Calculations on Tb5GeSi2 (I4/mcm) (no spin) with DFT (r2SCAN) yield an enthalpy of formation of -0.8 eV atom⁻¹.
Calculations on a (001)-oriented DyCsSb2Se5 surface (Pnma) with r²SCAN+rVV10 (remark: 4f levels left out) yield a surface ionisation energy of 5.2 eV.
With DFT (r2SCAN), we obtain for Y3Pt4Ga7 (C2/m) a resistivity × MFP, worst axis of 35.3 ×10⁻¹⁶ Ω m².
Calculations on AgRhS2 (P21/m) with DFT (r2SCAN) yield an energy above the convex hull of 0.0 meV per atom, a crystal binding energy relative to isolated atoms of 4.02 eV atom⁻¹ and a volumetric mass density of 5.90 g/cm3.
Calculations on Cr2(CN2)3 (R-3c) with DFT (r2SCAN) yield a highest phonon frequency ω_max of 2197 cm⁻¹, an average phonon frequency ⟨ω⟩ of 630 cm⁻¹, a Debye temperature θD from the average phonon frequency of 1209 K, a widest phononic band gap of 681 cm⁻¹, a zero-point energy (ZPE) of 117.2 meV per atom and a constant-volume specific heat capacity at 298 K of 0.749 J/g·K.
Calculations on electrons in YSiF7 (P21) with HSE06 + SOC (remark: The electrons are so heavy that they may hop rather than move in bands, which the calculation assumes) yield a peak τ-scaled power factor σS²/τ at room temperature of 7.8 ×10¹⁰ W/(m K² s), a peak τ-scaled power factor σS²/τ at 600 K of 9.4 ×10¹⁰ W/(m K² s) and a peak τ-scaled power factor σS²/τ at 900 K of 8.3 ×10¹⁰ W/(m K² s).
Calculations on orthorhombic MnCu2GeS4 with DFT (r2SCAN) yield a constant-volume specific heat capacity at 298 K of 0.471 J/g·K.
With DFT (r2SCAN), we obtain for Cu2Sn2Te3 (copper tin telluride) (P21/c) (under 1 GPa pressure) a calculated energy band gap of 0.0 eV.
With DFT (r2SCAN), we obtain for BaNi2Sn2 (P4/nmm) a number of electrons in occupied 5p states per Ba atom of 6.0, a barycentre of the filled part of the Ba 5p band referenced to the Fermi energy of -13.23 eV, a number of electrons in occupied 3d states per Ni atom of 9.0, a barycentre of the filled part of the Ni 3d band referenced to the Fermi energy of -1.54 eV, a number of electrons in occupied 5s states per Sn atom of 1.6 and a barycentre of the filled part of the Sn 5s band referenced to the Fermi energy of -7.39 eV.
With r²SCAN + SOC, we obtain for electrons in Sr3(BO3)P (P63/mmc) a Seebeck coefficient α for a doping density of 1e+18/cm³ at room temperature of -389 μV K⁻¹, a Seebeck coefficient α for a doping density of 1e+19/cm³ at room temperature of -219 μV K⁻¹, a Seebeck coefficient α for a doping density of 1e+20/cm³ at room temperature of -146 μV K⁻¹ and a Seebeck coefficient α for a doping density of 1e+21/cm³ at room temperature of -77 μV K⁻¹.
Calculations on intermetallic Ba4Hg3Ga (Pmm2) with PET-OMat-S (machine-learned potential) yield a cell volume per atom of 39 Å^3/atom.
Calculations on intermetallic ScHfRuGa (P4mm) with DFT (r2SCAN) yield a scandium 3d density of states at the Fermi energy per eV per scandium atom of 0.22, a hafnium 5d density of states at the Fermi energy per eV per hafnium atom of 0.28, a ruthenium 4d density of states at the Fermi energy per eV per ruthenium atom of 0.38, a gallium 4s density of states at the Fermi energy per eV per gallium atom of 0.067 and a gallium 4p density of states at the Fermi energy per eV per gallium atom of 0.13.
Calculations on RbCu4S3 (rubidium copper sulfide) (P4/mmm) with DFT-PBEsol (remark: doubtful: the average over energy may be far from the value at the Fermi level itself, and can even change the other way) yield a density of states N(E) averaged over approximately EF ± 0.2 eV of 0.500 states/eV per atom.
With DFT (r2SCAN), we obtain for Mg2Hg2ZnTe5 (magnesium mercury zinc telluride) (R3m) (R3m atomic arrangement with 12% mixed pairs) an enthalpy of formation of -0.6 eV atom⁻¹.
With r²SCAN+U and HSE06, we obtain for Cu2MnO5 (copper manganese oxide) (P-1) an electronic dielectric constant of 8.84, an ε0 − ε∞ of 3.94, a refractive index of 2.97, a birefringence of 0.914, a reflectance R (hν < Eg) of 0.247 and an electronic part of the polarisability (αel) of 17.0 Å³ per formula unit.
Calculations on ZnTeO4 (Pbcn) with DFT (r2SCAN) yield a κph,a (300 K, r2SCAN BTE) of 4.20 W m⁻¹ K⁻¹, a lattice thermal conductivity along the b axis at room temperature (BTE, r2SCAN) of 3.31 W m⁻¹ K⁻¹, a r2SCAN BTE lattice thermal conductivity along c at room temperature of 5.15 W m⁻¹ K⁻¹, a MFP below which phonons contribute 50% of κ_lat at room temperature (r²SCAN, BTE) of 23.3 nm, a κL (avg., isotopically pure, 300 K, r2SCAN-BTE) of 4.27 W m⁻¹ K⁻¹ and a r2SCAN BTE 4ph share of heat-carrying phonon scattering at room temperature of 7.3 %.